DFT results

At the LAK level, rocksalt scandium(III) nitride shows a unit cell volume of 92.96 Å³ and a number of formula units Z of 4.
According to DFT (PBE), monoclinic WMoN2 (Cm) has a conventional cell volume (24 atoms) of 243.2 Å³.
At the r²SCAN+U level, orthorhombic Li2MgMnSc2O6 (Fddd) shows a volume of the unit cell (96 atoms) of 966.7 Å³ and a volume per atom of 10.07 Å³.
At the PET-MAD-S 1.6 (machine-learned potential) level, Ra2YBiO6 (C2/m) shows a unit cell volume of 332.0 Å³, a number of formula units Z of 2 and a volume per atom of 16.60 Å³.